First-principles data

GGA-PBEsol predicts that Al2 Ga1 P3 (space group Pmn21) has a lowest optical phonon at the zone centre (negative if imaginary) of 80.34 cm⁻¹, a mean lattice thermal conductivity at 300 K of 35.02 W/(m K) and a mean lattice thermal conductivity at 300 K with a single isotope of each element of 35.66 W/(m K). r2SCAN meta-GGA gives Co1 Ge2 Nd1 (space group Cmcm) (remark: 4f moments left out) a log moment slope with log volume of 21.3 and a hydrostatic bulk modulus of 92.5 GPa. r²SCAN+rVV10 shifted to the HSE06 gap predicts that Ag1 In1 Mn1 Te3 (space group Cm) has a refractive index at 589 nm (along b) of 2.95, a refractive index at 589 nm (at 23° from a) of 3.52 and a refractive index at 589 nm (at 48° from c) of 3.56. r²SCAN+rVV10 and r²SCAN predicts that Ag1 Bi2 S6 Sb1 (space group R3) has a mean longitudinal polar phonon of 26 meV. As measured, H2O (ice, P63/mmc) has a bulk modulus of 8.6 GPa (isothermal). r²SCAN+rVV10 predicts that water (space group Cmc21) has a bulk modulus of 15 GPa. r2SCAN meta-GGA predicts that Ga1 Li2 Sc1 (space group F-43m) has a bulk modulus of 48 GPa. r²SCAN+SOC gives the Au1 Ir1 Ti4 (110) surface (space group P4/mmm) (8.6 Å film) (remark: doubtful: it includes the strain energy of another functional's geometry) a surface energy of 2.1 J/m². HSEsol predicts that ordered Zn0.5Cd0.5At2 (space group P2221) (+1.8% shear strain between [010] and [001]) has a computed smallest direct gap of 2.586 eV. HSE06 hybrid DFT predicts that Ba1 Cd1 O2 (space group Pnma) has a computed band gap of 2.3 eV. r²SCAN+rVV10 predicts that Li3PrPm2Te6 (space group C2/m) (remark: 4f levels left out) has an energy above hull of 1 meV/atom, a density of 5.61 g/cm³ and a formation energy with spin-orbit coupling of -1.514 eV/atom. PET-OMat-S+D3(BJ) (machine-learned potential) predicts that LiNbO2 (space group P63/mmc) (-2% biaxial strain in the (10-10) plane) (remark: without LO-TO splitting) has a highest zone-center phonon frequency of 718 cm⁻¹. r²SCAN+rVV10 predicts that B1 K3 S3 (space group P21/c) has a mean Bader charge (K) of 0.81 e, a mean Bader charge (B) of 1.69 e and a mean Bader charge (S) of -1.38 e. r²SCAN+rVV10 shifted to the HSE06 gap predicts that Ag3 As2 Na2 Rb1 (space group R-3m) has a computed onset above band gap of 0.02 eV, an onset of direct absorption at 10 per μm of 1.83 eV, a direct absorption at 589 nm of 18 per μm and an efficiency of an ideal solar cell 0.5 μm thick by direct absorption of 30.9 %. r²SCAN+rVV10 predicts that the Bi3 O2 Sr7 (103) surface (space group I4/mmm) (outermost layer half a plane of Bi, subsurface Sr) has an outer atoms move out from slab middle (Bi) of -0.19 Å. LAK gives Bi1 Cr1 I6 (space group C2) a mean electron effective mass of 1.38 electron masses. r2SCAN meta-GGA predicts that Ca2Si5N8 (space group Cc) has a mean on site force constant (Ca) of 117 N/m, a mean on site force constant (Si) of 577 N/m and a mean on site force constant (N) of 399 N/m.